DFT results

r2SCAN+rVV10 run on CeCl2Cs2I4 (I4/mmm) finished: unit cell volume = 751.0 Å³, number of formula units Z = 2, volume per atom = 41.72 Å³
r2SCAN meta-GGA run on copper thorium nitride (CuTh2N3) (R-3m) finished: unit cell volume (hexagonal axes, 18 atoms) = 317.3 Å³
LAK run on Sn (P-62m) finished: unit cell volume (9 atoms) = 271.4 Å³, volume per atom = 30.16 Å³
r2SCAN meta-GGA run on scandium indium yttrium nitride (Sc5InY2N8) (Pm) finished: unit cell volume = 198.8 Å³, number of formula units Z = 1
GGA-PBEsol run on rubidium potassium gold phosphide (RbK4AuP2) (R-3m) finished: unit cell volume (hexagonal axes) = 717.1 Å³, number of atoms in the cell = 24
GGA-PBE run on Ta (Fm-3m) finished: unit cell volume = 75.14 Å³, number of atoms in the cell = 4
HSE06 hybrid DFT run on calcium palladium cobalt phosphide (CaPdCoP2) (F222) finished: unit cell volume = 315.8 Å³, number of formula units Z = 4
PET-OMAD-S (machine-learned potential) run on HAlO2 (R3m) finished: unit cell volume (hexagonal axes, 12 atoms) = 92.70 Å³, volume per atom = 7.725 Å³
r2SCAN+D3(BJ) run on CSe2Ta2 (R-3m) finished: unit cell volume (hexagonal axes, Z = 3) = 259.4 Å³
MACE-MPA-0 (machine-learned potential) run on magnesium indium gallium oxide (Mg3InGaO6) (R3m) finished: unit cell volume (hexagonal axes, Z = 3) = 402.7 Å³, volume per atom = 12.20 Å³
r2SCAN meta-GGA run on Co-Ni-Pt compound CoNi2Pt (P4/mmm) finished: unit cell volume (Z = 1) = 48.04 Å³
PET-MAD-S 1.6 (machine-learned potential) run on lithium beryllium germanide (LiBe2Ge2) (P4/nmm) finished: unit cell volume = 144.4 Å³, number of atoms in the cell = 10
vdW-DF3-opt1 run on delafossite CoO2Pd finished: unit cell volume (hexagonal axes) = 121.2 Å³, number of formula units Z = 3
HSE06 hybrid DFT run on TlCaPb2SnV3O12 (P-1) finished: unit cell volume = 719.2 Å³, number of formula units Z = 2, volume per atom = 17.98 Å³
HSE06 hybrid DFT run on potassium tantalum selenide (KTaSe2) (P-6m2) finished: unit cell volume (4 atoms) = 89.68 Å³
GGA-PBEsol run on calcium lanthanum niobium oxide (Ca2LaNbO6) (P21/c) finished: unit cell volume = 274.5 Å³, number of formula units Z = 2
PET-MAD-S 1.6+D3(BJ) (machine-learned potential) run on GeO4Si (I41md) finished: unit cell volume = 203.7 Å³, number of formula units Z = 4
PET-MAD-S 1.6 (machine-learned potential) run on tetragonal S2Si (I-42d) finished: unit cell volume (Z = 4) = 268.3 Å³, volume per atom = 22.36 Å³
DFT-LDA run on NiAl3 (P-1) finished: unit cell volume (Z = 1) = 53.21 Å³, volume per atom = 13.30 Å³
r2SCAN meta-GGA run on calcium tungsten indium arsenide (Ca3WInAs5) (P1) finished: unit cell volume = 2008 Å³, number of formula units Z = 8
r2SCAN+U run on manganese titanium fluoride (MnTiF6) (R-3) finished: unit cell volume (hexagonal axes, 24 atoms) = 336.2 Å³
r2SCAN meta-GGA run on potassium lutetium sulfide (KLuS2) (R-3m) finished: unit cell volume (hexagonal axes) = 296.3 Å³, number of formula units Z = 3
GGA-PBE run on Hf2IMgN3 (P4/mmm) finished: unit cell volume = 106.9 Å³, number of formula units Z = 1
r2SCAN+U run on mercury vanadium oxide (HgV2O6) (C2/m) finished: unit cell volume (18 atoms) = 226.6 Å³